crystal  space group  system  method  result
FeGaGe  Fddd  -  DFT (r2SCAN)  nearest neighbours (Fe–Fe) 2.47 Å; nearest neighbours (Fe–Ga) 2.48 Å; nearest neighbours (Fe–Ge) 2.54 Å
K4Ce3MnSe8  R-3m  -  r2SCAN+rVV10  volume 29.4 Å³ per atom
K₂IBr  R-3m  -  r2SCAN+rVV10  theoretical band gap 4.41 eV
C₁₂H₁₂Cl₂CuN₈O₈  C2/m  -  r2SCAN+rVV10  formation energy -0.11 eV per atom
TiRuRhGa  F-43m  -  DFT (r2SCAN)  elastic constant (C11) 391 GPa; elastic constant (C12) 150 GPa; elastic constant (C44) 123 GPa
Sr3Te2S  P-3m1  -  hybrid DFT (HSE06)  theoretical least direct gap 3.13 eV; theoretical band gap with spin-orbit coupling 2.12 eV; theoretical least direct gap with spin-orbit coupling 3.00 eV
RhTe(10-11) on top of Cu(111), fit 4  -  -  r2SCAN+rVV10  work of separation 1.79 J/m²; shortest distance across 2.42 Å; contact potential -0.478 eV
In₃AlSbAs₃  Amm2  -  r2SCAN+rVV10  mean electron effective mass 0.03 electron masses
RhPt₂Ag  R-3m  -  DFT (r2SCAN)  theoretical band gap 0.00 eV
VCrRuAl  F-43m  -  DFT (r2SCAN)  permittivity at 633 nm (ε1) 13; permittivity at 633 nm (ε2) 22
La₂FeGaO₆  P2₁/c  -  r2SCAN+U  net magnetic moment 0.00 μB per atom
Cs₂MgMnH₆  P-3m1  -  DFT (r2SCAN)  net magnetic moment 0.00 μB per atom
Sc₂TiPt₂In₃  Amm2  -  DFT (r2SCAN)  states at the Fermi level 0.43 per eV per atom
Pd₄Cu₅  Immm  -  DFT (r2SCAN)  volume 13.1 Å³ per atom
Cu₃GeS₄  I-42m  -  DFT (r2SCAN)  band centre from the Fermi level (filled shells, S 3p) -4.01 eV
BaCu2S2  I4/mmm  -  DFT (r2SCAN)  bulk modulus 72 GPa
MgNi₆In₆  Immm  -  DFT (r2SCAN)  plasma frequency 4.08 eV; rms Fermi velocity 5.13 ×10⁵ m/s; resistivity times mean free path 16.9 ×10⁻¹⁶ Ω m²; lowest plasma frequency 2.99 eV; highest plasma frequency 5.49 eV; resistivity times mean free path along best axis 10.2 ×10⁻¹⁶ Ω m²
NiCu₂Au₂  C2/m  -  DFT (r2SCAN)  states at the Fermi level 0.44 per eV per atom
CdBe₄Te₅  I-4m2  -  GW (G0W0@r2SCAN)  theoretical band gap 2.92 eV
Cd₅S₂SeTe₂  Cm  -  hybrid DFT (HSE06)  volume 29.9 Å³ per atom
NbPd₂  Immm  -  DFT (LDA)  density of states within about 0.2 eV of the Fermi level 0.627 states/eV per atom; mean Fermi velocity 5.400 10⁵ m/s
K₂AgVSe₄  Fddd  -  hybrid DFT (HSE06)  theoretical band gap 1.92 eV
MoSeS  P-6m2  -  r2SCAN+D4  bulk modulus 51 GPa
4H-SiC  P63mc  Ga on Si's site next to Ga on Si's site  DFT (r2SCAN)  transition level above valence band (0/-1) 0.18 eV; transition level above valence band (-1/-2) 0.74 eV